Computed values

When the orthorhombic CaZrO3(001)/cubic BaZrO3(110) interface is calculated with r2SCAN+rVV10, the work of separation is 2.99 J/m², the shortest distance across is 2.09 Å and the interface dipole is -0.214 eV.

When C13H17FO2 [#5] is calculated with r2SCAN+rVV10, the mean electron mass is 4.70 m_e.

When Ba6S3Se2Te [#12] is calculated with r2SCAN+rVV10, the electrons per atom (filled shells, Se 4p) is 5.5, the band centre from the valence band top (filled shells, Se 4p) is -0.99 eV, the electrons per atom (filled shells, S 3p) is 5.5 and the band centre from the valence band top (filled shells, S 3p) is -1.30 eV.

When GaIn2Se4 [#121] is calculated with r2SCAN+rVV10, the interband ε2 (3 eV) is 3.2 and the interband ε2 (5 eV) is 8.9.

When epsilon-indium(II) selenide [#187] is calculated with DFT (r2SCAN), the band gap's slope at 300 K (by vibrations at a fixed lattice) is -0.33 meV/K, the band gap's zero point shift (by vibrations at a fixed lattice) is -45 meV and the band gap's shift at 300 K (by vibrations at a fixed lattice) is -123 meV.

We ran DFT (r2SCAN) on YNbN2 [R-3m] and found that its volume is 12 Å³/atom.

We ran GW (G0W0 from r2SCAN) on Mg4SeTe3 [#115] and found that its computed band gap is 3.9 eV.

When RbIO3 (rubidium iodate) [#160] is calculated with DFT (r2SCAN) (remark: signs depend on the cell's orientation), the Pockels coefficient (r33) is -6.11 pm/V, the Pockels coefficient (r51) is -4.87 pm/V, the Pockels coefficient (r13) is -4.00 pm/V and the Pockels coefficient (r22) is 2.97 pm/V.